Simulation summary

Q: What does HSE06 give for As3Mg2PSi2 (P1, no. 1)?
A: The cell volume V is 181.1 Å³ and the number of atoms in the cell is 8.